When NbRu₂RhAl₂ (space group #99) is calculated with PET-OMat-S (machine-learned potential), the lowest zone-center optical phonon frequency (negative if imaginary) is 105.5 1/cm.
We ran DFT-r2SCAN on AgMnCr₄S₈ (space group #216) and found that its ε2^inter(0.5 eV) is 16, its ε2^inter(0.75 eV) is 4.3, its ε2^inter(1 eV) is 1.8, its ε2^inter(1.25 eV) is 2.8, its ε2^inter(1.5 eV) is 2.1 and its ε2^inter(2 eV) is 5.3.
When CsLiCdF₄ (space group #11) is calculated with DFT-r2SCAN, the electron effective mass in a direction tilted 7 degrees from the perpendicular to the ab plane is 0.67 m_e and the electron mass transverse to that direction is 0.56 m_e.
We ran DFT-r2SCAN on V₅Au (space group #65) and found that its D(E) averaged from about 0.2 eV below to about 0.2 eV above EF is 0.867 states/eV per atom.
We ran DFT-r2SCAN on monazite-type strontium selenate and found that its bulk modulus B is 61 GPa.
We ran DFT-r2SCAN on La2MgIr3P4 (space group P-4m2) and found that its mean ε2 over 800–2500 nm (interband only, no Drude term) is 22.
We ran DFT-r2SCAN on SrNi₂P₂ (space group #139) (-1.2% biaxial strain in the (110) plane) and found that its strain perpendicular to the (110) plane is 1.187 %.
When rock-salt caesium fluoride is calculated with r²SCAN+SOC, the reciprocal of the direction-averaged inverse hole effective mass is 1.892 m_e.